With GGA-PBEsol, we obtain for Al2PSb [R3m] a lowest optical phonon at the zone centre (negative if imaginary) of 41.19 cm⁻¹, a mean linear thermal expansion coefficient at 300 K of 3.702 10⁻⁶/K, a mean Grüneisen parameter at 300 K of 0.494, a heat capacity at constant pressure at 300 K of 87.84 J/(mol K) and an entropy at 298.15 K of 109.76 J/(mol K).